Simulation summary

Q: What does r2SCAN+rVV10 and r2SCAN give for CuC6N2H4SCl (Ima2)?
A: The mean longitudinal optical phonon energy is 19 meV.